Calculated properties

Mg3Bi [P63/mmc] by DFT-r2SCAN -> field gradient Vzz (Mg) -0.54 ×10²¹ V/m², field gradient's asymmetry (Mg) 0.27, quadrupole coupling size (Mg) 2.60 MHz, highest NQR line (Mg) 0.769 MHz, field gradient Vzz (Bi) 12.4 ×10²¹ V/m², field gradient's asymmetry (Bi) 0.00
Cu2MgSnTe4 [I-4] by r2SCAN+rVV10 -> field gradient Vzz (Te) 43.4 ×10²¹ V/m², field gradient's asymmetry (Te) 0.13
YScPd4Sn2 [R-3m, rhombohedral] by DFT-r2SCAN -> field gradient Vzz (Sn) 5.22 ×10²¹ V/m², field gradient's asymmetry (Sn) 0.00
TaNb6Sn [Pm-3, cubic] by DFT-r2SCAN -> field gradient Vzz (Ta) 0.00 ×10²¹ V/m², field gradient Vzz (Nb) -11.1 ×10²¹ V/m², field gradient's asymmetry (Nb) 0.87, quadrupole coupling size (Nb) 86.1 MHz, highest NQR line (Nb) 13.4 MHz, field gradient Vzz (Sn) 0.00 ×10²¹ V/m²
CsCuZrSe3 [Cmcm, orthorhombic] by r2SCAN+rVV10 -> field gradient Vzz (Cs) 8.01 ×10²¹ V/m², field gradient's asymmetry (Cs) 0.74, quadrupole coupling size (Cs) 0.664 MHz, highest NQR line (Cs) 0.134 MHz, field gradient Vzz (Cu) 1.15 ×10²¹ V/m², field gradient's asymmetry (Cu) 0.34
Ba2AlZrS5 [Cmc2_1, orthorhombic] by r2SCAN+rVV10 -> field gradient Vzz (Al) -1.81 ×10²¹ V/m², field gradient's asymmetry (Al) 0.70, quadrupole coupling size (Al) 6.42 MHz, highest NQR line (Al) 1.78 MHz, field gradient Vzz (Zr) -2.09 ×10²¹ V/m², field gradient's asymmetry (Zr) 0.08
Y3Mg2RhIr2In [Amm2] by DFT-r2SCAN -> field gradient Vzz (In) -4.47 ×10²¹ V/m², field gradient's asymmetry (In) 0.59, quadrupole coupling size (In) 83.5 MHz, highest NQR line (In) 13.5 MHz
Y2NiCu [Amm2, orthorhombic] by DFT-r2SCAN -> field gradient Vzz (Ni) -3.51 ×10²¹ V/m², field gradient's asymmetry (Ni) 0.11, quadrupole coupling size (Ni) 13.8 MHz, highest NQR line (Ni) 6.89 MHz, field gradient Vzz (Cu) -5.04 ×10²¹ V/m², field gradient's asymmetry (Cu) 0.34